Computed values

[DFT (r2SCAN)] VPtGa (Cmmm): real dielectric function ε_1(633 nm) = 6.0, dielectric loss factor ε″ at 633 nm wavelength = 19
[DFT (r2SCAN)] SrLaNi2Sb2 (P-3m1): real dielectric function ε_1(633 nm) = -0.35, dielectric loss factor ε″ at 633 nm wavelength = 11
[DFT (r2SCAN)] Sc2NiAs2 (P6_3mc): real dielectric function ε_1(633 nm) = 6.7, dielectric loss factor ε″ at 633 nm wavelength = 15
[DFT (r2SCAN)] TiCoNi2 (P4/mmm): real dielectric function ε_1(633 nm) = 4.2, dielectric loss factor ε″ at 633 nm wavelength = 61